First-principles data

BEEF-vdW run on Ti3Sn [Pm-3m], +0.8% biaxial strain in the (001) plane finished: lowest optical phonon frequency at Γ (imaginary shown as negative) = 152.7 cm⁻¹
HSE06+SOC run on Be₂TeSe [P4̄m2], CB electrons finished: Seebeck coefficient α for a doping density of 1e+18/cm³ at 600 K = -467 μV/K, Seebeck coefficient α for a doping density of 1e+19/cm³ at 600 K = -275 μV/K, Seebeck coefficient α for a doping density of 1e+20/cm³ at 600 K = -128 μV/K
r²SCAN run on K₂Zn(SeO₃)₂ [R3̄m] finished: average atomic basin volume of potassium from Bader analysis = 18.2 Å³, average atomic basin volume of zinc from Bader analysis = 9.1 Å³, average atomic basin volume of selenium from Bader analysis = 13.9 Å³, average atomic basin volume of oxygen from Bader analysis = 15.0 Å³
GGA-PBEsol run on Fe5Si [Cmmm] finished: lattice parameter a = 2.788 Å, lattice parameter b = 11.79 Å, c-axis length = 3.883 Å, density = 7.995 g/cm3, avg. NN distance rNN = 2.390 Å, separation of the closest pair of atoms = 2.390 Å
r2SCAN+rVV10 with HSE06 band edges run on 2H-indium(III) arsenide, substitutional Zn on the In site (ZnIn), at the defect's most favorable μ limit finished: formation energy with the Fermi level at midgap = 0.32 eV
r²SCAN run on AuScSnS₃ [Cmcm] finished: Au-projected ⟨ωph⟩ = 72 cm⁻¹, Sc-projected ⟨ωph⟩ = 188 cm⁻¹, Sn-projected ⟨ωph⟩ = 87 cm⁻¹, S-projected ⟨ωph⟩ = 236 cm⁻¹
r2SCAN+rVV10 run on glassy WO₃/Ga₂O₃-doped ZnO (14.7 mol% WO₃ and 4.7 mol% Ga₂O₃) (remark: a learned potential made the glass) finished: k_min(300 K) in the Cahill-Pohl model = 0.84 W/m·K, Cahill-Pohl lower limit to the thermal conductivity at high T = 0.92 W/m·K, longitudinal wave velocity = 4.48 km/s, transverse acoustic velocity = 2.18 km/s
r²SCAN run on SnGe(PO4)2 [C2/m] (remark: has imaginary modes) finished: optical dielectric constant = 3.43, refractive index (RI) = 1.85, birefringence = 0.057, normal-incidence reflectivity from ε∞ = 0.089, αel = 15.7 Å³ per formula unit, highest LO frequency of the IR-active modes = 1202 cm⁻¹
HSE06 with spin-orbit coupling where it matters, at 300 K run on Ba₃Sn₂P₄ [P2₁/c] finished: m*_DOS,e (HSE06) = 0.63 m₀
r2SCAN+rVV10 run on La₄Sb₃As [Cmmm] (remark: metallic, and in good metals electrons carry most of the heat) finished: B/G ratio = 1.69, longitudinal sound velocity = 4.18 km/s, transverse speed of sound = 2.40 km/s, Debye sound velocity vD = 2.67 km/s, θD = 247 K, lower limit of lattice thermal conductivity = 0.48 W/m·K
HSE06+SOC run on CoAuS2 [R-3m], electrons finished: max. power factor/τ (Seebeck magnitude ≥ 100 μV/K, T = 300 K) = 24 ×10¹⁰ W/(m K² s)
DD-RSH-CAM run on Zn₈TeSe₇ [F4̄3m], substitutional F on the Te site (FTe) finished: trap level Et − Ev (+/-) = 2.19 eV, trap depth Ec − Et (+/-) = 0.51 eV